Crystal, Symmetry, Case, Theory, Remark, Result
PbBrI, R-3m, at 1 GPa, HSE06+D3, -, a 4.478 Å; c-axis length 39.03 Å; theoretical density 6.085 g/cm³; mean nearest-neighbour distance 3.122 Å; smallest first-neighbour distance of iodine 3.205 Å; longest I–neighbour distance in the first coordination sphere 3.205 Å
B2 ThTe(100) on top of tetragonal RbN3(001), -, -, r²SCAN+rVV10, -, shortest interatomic distance across the interface 2.28 Å; interfacial dipole 0.78 eV
double perovskite La2MnTiO6, -, -, r²SCAN+U, -, ΔE_hull 0.0 meV atom⁻¹; theoretical density 6.19 g/cm³
Sc2Zn3Al3, Pm, -, r²SCAN, -, unscreened Drude ħω_p 4.74 eV; lowest unscreened intraband plasma energy over electric-field directions 4.56 eV; lowest volume plasmon energy Ep 14.60 eV; −Re(ε)/Im(ε) at a wavelength of 633 nm 0.22; solar energy absorption of an opaque layer 38 %; daylight transmittance of a 10 nm film 22 %
La2ScS3, P-3m1, -, r²SCAN, -, electric field gradient Vzz at La -3.66 ×10²¹ V/m²; η of the EFG at La 0.00; size of the La NMR quadrupolar coupling CQ 18.2 MHz; max. NQR freq. (La) 3.90 MHz; electric field gradient Vzz at Sc 0.19 ×10²¹ V/m²; η of the EFG at Sc 0.00
TiMoPd glass (atomic ratio Ti:Mo:Pd = 59:27:14), -, -, r²SCAN, a learned potential made the glass; this method failed its lab check, total thermal conductivity at 100 K 2.10 W/m-K; total thermal conductivity at 150 K 2.98 W/m-K; total thermal conductivity at 200 K 3.80 W/m-K; total thermal conductivity at 250 K 4.62 W/m-K; total thermal conductivity at 400 K 7.06 W/m-K; total thermal conductivity at 500 K 8.70 W/m-K
Hf2TiNi4Sb4, I-42m, -, r²SCAN shifted to the HSE06 gap, -, calculated absorption edge offset above Eg 0.60 eV; direct optical absorption onset E_onset at 10 μm⁻¹ 1.63 eV; α_dir(589 nm) 58 per μm; theoretical maximum power conversion efficiency of a 0.5 μm thick solar cell from direct absorption 15.5 %
Sr2TeF2, I4/mmm, F monovacancy, r²SCAN with HSE06 band edges, -, (0/1+) donor level above the valence band 1.50 eV; (0/1+) donor level below the conduction band 1.62 eV; (1−/0) acceptor level above the valence band 2.92 eV; (1−/0) acceptor level below the conduction band 0.20 eV
Ca3RhAg, Fmmm, -, r²SCAN, -, nearest-neighbour spacing d(Ag–Ag) 2.66 Å; Ca–Rh nearest-neighbor distance 2.86 Å
PbFePuO5, C2/c, -, r²SCAN+U, -, ΔE_hull 133 meV atom⁻¹; theoretical density 7.83 g/cm³
NaAs2S3, Cm, -, r²SCAN+rVV10, -, hole DOS effective mass 2.7 m0; valence band effective density of states Nv at 300 K 1.1e+20 cm⁻³; ΔE(VB1–VB2) 0.61 eV
single-layer PtTe2/Mg(0001) interface, -, -, r²SCAN+rVV10, -, ideal work of separation (unrelaxed) 0.671 J m-2; interfacial separation d_int 2.61 Å; WF of the contact 3.81 eV; change in E_vac after adding the 2D layer 0.797 eV
C4H6NiO6, P21/c, -, r²SCAN+U+rVV10, -, oxygen 2p occupation number per atom 4.7; centre of gravity of the occupied O 2p states with respect to the top of the valence band -3.74 eV
4H-SiC–a-Sr0.6Nd0.4O1.2 interface, -, -, r²SCAN with hybrid band edges, a learned potential made the glass; 4f levels left out, band offset VBM(semiconductor) − VBM(insulator) 1.955 eV
IrIn6Bi2, Amm2, -, r²SCAN+rVV10, -, electric field gradient Vzz at Bi 7.04 ×10²¹ V/m²; size of the Bi NMR quadrupolar coupling CQ 71.9 MHz; max. NQR freq. (Bi) 11.8 MHz
HfRuCl6, P-31m, -, PBEsol+DMFT, -, maximum PM-phase persistent d-shell moment 0.061 μB; maximum short-time (τ = 0) d-shell moment 1.089 μB
YCo, R-3m, -, r²SCAN+rVV10, -, nearest-neighbour spacing d(Co–Co) 2.25 Å; Y–Co nearest-neighbor distance 2.90 Å
Pb2Fe2OS2F2, I4/mmm, at 2 GPa, PET-OMat-S (machine-learned potential), -, min. optical phonon freq. at Γ (imag. as negative) 43.04 1/cm
α-Ge3N4, -, "Al substitutional on Ge, site 6c at 0.09 0.83 0.3, in equilibrium with the phases into which the crystal would decompose", r²SCAN with HSE06 band edges, -, E_form at the VBM (q = 0) 1.53 eV; E_form at the VBM (q = -1) 2.45 eV
KSnSb, P63mc, -, r²SCAN+rVV10 shifted to the HSE06 gap, -, calculated absorption edge offset above Eg 0.57 eV; direct optical absorption onset E_onset at 10 μm⁻¹ 2.01 eV; α_dir(589 nm) 19 per μm; theoretical maximum power conversion efficiency of a 0.5 μm thick solar cell from direct absorption 19.1 %
Ni2F5, C2/c, -, r²SCAN, -, magnetic moment per atom 0.43 Bohr magnetons per atom
Ba2IrO3, Immm, -, PBEsol with spin–orbit coupling, -, electrical resistivity at 300 K 16.0 uOhm cm
trigonal ThCu2P2(0001) on top of orthorhombic PbBr2(001), -, -, r²SCAN+rVV10, -, ideal work of separation 0.41 J m-2; shortest interatomic distance across the interface 2.65 Å; interfacial dipole 0.53 eV
single-layer GaTe/VTe2 interface, -, -, r²SCAN+rVV10, -, ideal work of separation (unrelaxed) 0.230 J m-2; interfacial separation d_int 3.84 Å; WF of the contact 4.82 eV; change in E_vac after adding the 2D layer -0.102 eV